DFT results

Q: What does r2SCAN give for Hf₃BN₂ (Immm)?
A: The formation enthalpy is -1.57 eV/atom.

Q: What does r2SCAN give for strontium lead oxide (Sr₃PbO₄) (R3m)?
A: The formation enthalpy is -2.54 eV/atom.

Task: estimate the r2SCAN result for barium iridium carbide (Ba₂IrC₆) (Fm3̄m).
Answer: formation enthalpy 1.47 eV/atom

Q: What does r2SCAN+rVV10 give for PH₄At (P4/nmm)?
A: The formation enthalpy is -0.09 eV/atom.

Q: What does BEEF-vdW give for molybdenum osmium telluride (Mo₂OsTe₄) (P1̄) (remark: doubtful: it includes the strain energy of another functional's geometry)?
A: The formation enthalpy is -0.21 eV/atom.

Task: estimate the r2SCAN result for magnesium gallium aluminum oxide (MgGaAlO₄) (P4₁22).
Answer: formation enthalpy -2.81 eV/atom

Q: What does r2SCAN give for TiVIr₆ intermetallic (P4/mmm)?
A: The formation enthalpy is -0.67 eV/atom.

Q: What does r2SCAN give for CeNi₅Sn intermetallic (P6₃/mmc)?
A: The formation enthalpy is -0.34 eV/atom.